tetragonal NbO₄W in I4₁md by PBEsol+DMFT -> coefficient of the T-linear term in the electronic heat capacity 5.730 mJ/(mol K²)